Simulation summary

crystal  space group  theory  remark  total magnetic moment [μB per formula unit]
Rb₄NiSi₂O₇  No. 2  PBE+U  another spin order may be lower  2.00
ScFe6Ga6  Immm  r²SCAN  -  12.96
K₃NaOs₂O₈  No. 164  r²SCAN  -  0.00
Ag₂Cd₂Be₂AlBS₈  No. 81  r2SCAN+rVV10  -  0.00
In3FeIr4O14  R-3m  GGA-PBEsol  doubtful; another spin order may be lower  2.77
CdMn₂ZrO₆  No. 146  GGA-PBEsol  another spin order may be lower  8.0
Y₃N₅  No. 123  r²SCAN  -  0.00
Ra₅IrBr₅  No. 12  r2SCAN+rVV10  -  0.00
MgHfZrN3  Imm2  r²SCAN  -  0.00
ScTi₃₆Si₁₇N₁₈  No. 187  r²SCAN  -  0.00
CaBiZnVO₆  No. 4  r²SCAN  -  0.00
YbAgGe  No. 189  r²SCAN  the magnetic order is undecided  0.42